Computed values

MACE-MPA-0 (machine-learned potential) predicts that rhombohedral MnPtO₃ (R-3) has a unit cell volume (hexagonal axes, Z = 6) of 355.7 Å³ and a volume per atom of 11.86 Å³.
r²SCAN+rVV10 gives rhombohedral Li₂PbGeBr₆ (R3) a unit cell volume (hexagonal axes, Z = 3) of 834.9 Å³.
r²SCAN predicts that KIn4I5 (I4/m) has a unit cell volume (20 atoms) of 859.9 Å³ and a volume per atom of 42.99 Å³.
rev-vdW-DF2 predicts that WRe2S4Se2 (P-6m2) has a unit cell volume (Z = 1) of 177.1 Å³.
r²SCAN+rVV10 predicts that trigonal Y₂PoS₂ (P-3m1) has a unit cell volume of 135.4 Å³, a number of atoms in the cell of 5 and a volume per atom of 27.09 Å³.
GGA-PBE gives orthorhombic MoAg (Cmmm) a unit cell volume of 65.76 Å³ and a number of formula units Z of 2.
SevenNet-l3i5 (machine-learned potential) gives hexagonal HfZrRe₂Si₂ (P-62m) a unit cell volume of 289.8 Å³ and a number of formula units Z of 3.
r²SCAN+U predicts that Ac2MgVO6 (R-3) has a unit cell volume (hexagonal axes, 30 atoms) of 373.8 Å³.